indium scandium aluminum nitride (In₂Sc₂AlN₅) in R3m, rhombohedral by r2SCAN → unit cell volume (hexagonal axes) 337.6 Å³, number of formula units Z 3
lithium zinc beryllium nitride (Li₄Zn₃BeN₄) in P4̄3m, cubic by HSE06 → unit cell volume (Z = 1) 106.2 Å³, volume per atom 8.850 Å³
sodium lanthanum lead oxide (NaLaPb₂O₆) in P4/mmm, tetragonal by optB88-vdW → cell volume V (Z = 1) 153.8 Å³
nickel silicide (Ni₂Si₃) in P6₃/mmc, hexagonal by r2SCAN → unit cell volume 128.3 Å³, number of atoms in the cell 10
TaOBr₃ in I4/mmm, tetragonal by r2SCAN → conventional cell volume (40 atoms) 1401 Å³, volume per atom 35.02 Å³
fergusonite LuNbO₄ in C2/c, monoclinic by r2SCAN+rVV10 → volume of the conventional unit cell 283.0 Å³, number of formula units Z 4
lanthanum niobium germanide (LaNbGe) in P4/nmm, tetragonal by r2SCAN → volume of the unit cell (6 atoms) 143.0 Å³
Co2AlGe2 in P-3m1 by BEEF-vdW → unit-cell volume (Z = 1) 69.40 Å³, volume per atom 13.88 Å³